Simulation summary

Task: estimate the r²SCAN+rVV10 result for cubic LaS(100) deposited on orthorhombic FeP2(101).
Answer: shortest interatomic distance across the interface 2.86 angstrom and interface dipole Δ -3.01 eV

Task: estimate the r²SCAN result for Sr3Al2P4 (space group C2/c, #15).
Answer: static ε_r 14.9